DFT results

rVV10 run on SnGeO₂ (#99) finished: cell volume (4 atoms) = 67.18 Å³, volume per atom = 16.80 Å³